Simulation summary

Within DFT (PBEsol), AlCu<sub>2</sub>Ag (space group No. 59) is found to have a cell volume of 107.2 Å³ and a number of atoms in the cell of 8.

Pd<sub>9</sub>CoV<sub>2</sub> (space group No. 123) was studied in DFT (PBEsol), where its volume of the conventional unit cell (Z = 1) equals 167.6 Å³ and its volume per atom equals 13.97 Å³.

Within hybrid DFT (HSE06), LaPd2PtAuAg (space group Cm) is found to have a volume of the unit cell (Z = 2) of 227.9 Å³.

CeIrCoSi2 (space group I-4m2) was studied in MACE-MPA-0 (machine-learned potential), where its conventional cell volume equals 162.8 Å³, its number of atoms in the cell equals 10 and its volume per atom equals 16.28 Å³.

cubic barium zirconium oxide was studied in DFT (PBEsol), where its unit cell volume (Z = 1) equals 73.07 Å³ and its volume per atom equals 14.61 Å³.

AlGaBN<sub>3</sub> (space group No. 44) was studied in MACE-MPA-0 (machine-learned potential), where its conventional cell volume (12 atoms) equals 110.8 Å³ and its volume per atom equals 9.232 Å³.

W<sub>2</sub>BiErO<sub>9</sub> (space group No. 62) was studied in rev-vdW-DF2, where its cell volume V equals 711.9 Å³ and its number of atoms in the cell equals 52.

ScInN2 (space group P4/mmm) was studied in r2SCAN+rVV10, where its cell volume V equals 48.18 Å³ and its number of formula units Z equals 1.

hexagonal diamond Sn (space group P63/mmc) was studied in DFT (PBE), where its conventional cell volume equals 146.9 Å³ and its number of atoms in the cell equals 4.

zinc-blende aluminium arsenide (space group No. 216) was studied in DFT-LDA, where its unit-cell volume (Z = 4) equals 179.1 Å³.

Within PBE+rVV10L+U, tungstia (WO<sub>3</sub>) (space group No. 14) is found to have a cell volume of 216.8 Å³ and a number of atoms in the cell of 16.

PaSr<sub>2</sub>P<sub>3</sub> (space group No. 15) was studied in r2SCAN+rVV10, where its volume of the unit cell (Z = 4) equals 633.8 Å³ and its volume per atom equals 26.41 Å³.